formula, symmetry, method, result
LaAg2SnSi, I4mm, r²SCAN, orbital-resolved DOS at E_F for La 5d (eV⁻¹ per La atom) 0.42; orbital-resolved DOS at E_F for La 4f (eV⁻¹ per La atom) 0.076; orbital-resolved DOS at E_F for Ag 4d (eV⁻¹ per Ag atom) 0.045; orbital-resolved DOS at E_F for Sn 5s (eV⁻¹ per Sn atom) 0.017; orbital-resolved DOS at E_F for Sn 5p (eV⁻¹ per Sn atom) 0.28; orbital-resolved DOS at E_F for Si 3p (eV⁻¹ per Si atom) 0.21
"V5Si3 contact on Si(110), with segregated Cl", -, r²SCAN, interfacial energy 1.43 J m-2
BaSrLa4Mg2O10, I422, PBEsol, mean electronic dielectric constant ε_∞ 4.571; n_∞ (orientational average) 2.138; birefringence (n_e − n_o) -0.103
CV3Zn2, "P4_132, cubic", r²SCAN, stiffness coefficient c11 342 GPa; stiffness coefficient c12 127 GPa; stiffness coefficient c44 138 GPa